Computed values

At the r2SCAN+rVV10 level, AuBiSb (C2, monoclinic) shows a formation energy per atom of 0.02 eV atom⁻¹.

At the DFT (r2SCAN) level, ordered AlP₀.₆As₀.₄ (I4̄m2, tetragonal) shows a formation energy per atom of -0.70 eV atom⁻¹.